Simulation summary

Within r2SCAN, of the electrons alone, at long wavelengths, GeSi₂O₆ (space group C2) is found to have a refractive index anisotropy (Δn) of 0.018 and a refr. index of 1.598.
The La vacancy in RbLaW₂O₈ (space group C2/m) (defect formation energy minimized over growth conditions) was studied in r2SCAN with HSE06 band edges (remark: further charges may be stable), where its formation energy in the -3 charge state with the Fermi level at the valence band maximum equals 10.68 eV.
Within r2SCAN+U, Mg₃NiO₄ (space group Pm3̄m) is found to have an E_above_hull of 0.0 meV atom⁻¹ and a D_calc of 4.38 g cm⁻³.
Within HSE06, BaCa₂Y₆O₁₂ (space group P6̄) is found to have a theoretical bandgap energy of 4.59 eV.
Within r2SCAN+rVV10, Pa-3 RuSe2(100) on Pnnm FeSe2(101) is found to have a work of separation of 1.58 J m⁻², a minimum interfacial distance of 2.41 Å and an interface dipole potential of -0.0909 eV.
Within r2SCAN+U shifted to the HSE06 gap, Ba₂Ac₂Mn₄O₁₁ (space group Cmmm) is found to have a theoretical absorption threshold measured from the band-gap energy of 0.85 eV, an energy at which direct absorption first reaches 10 per micrometre of 2.42 eV, an α_direct at λ = 589 nm of 0.00 per μm and a η_max of an ideal 0.5 μm thick solar cell (direct transitions only) of 8.7 %.
ordered MgTe₀.₂Se₀.₈ (space group P3m1) was studied in r2SCAN+rVV10, where its mean atomic volume equals 27.4 A^3/atom.
The (110) surface of marcasite-type RuP₂ (space group Pnnm) (terminated by P over P and 2 Ru) was studied in r²SCAN, where its surface energy γ equals 2.01 J m⁻².
MgMn₅Cr(PO₄)₆ (space group P1) was studied in r2SCAN+U, where its electron effective mass at 3° from [011] equals 8.7 m_0 and its electron effective mass at 4° from [011̄] equals 16 m_0.
Sc₆BiAs₂Te₃ (space group C2/m) was studied in r²SCAN, where its ρλ along the worst axis equals 54.9 ×10⁻¹⁶ Ω m².
Within r²SCAN, Ce₈C₄O₃ (space group C2/m) is found to have an interstitial electron count per f.u. of 0.07.
Within r2SCAN+rVV10, Ba₄AlSb₄ (space group P4₂/nmc) is found to have a Ba 5d partial density of states at the Fermi level per eV per Ba atom of 0.24, an Al 3p partial density of states at the Fermi level per eV per Al atom of 0.009, a Sb 5s partial density of states at the Fermi level per eV per Sb atom of 0.007 and a Sb 5p partial density of states at the Fermi level per eV per Sb atom of 1.23.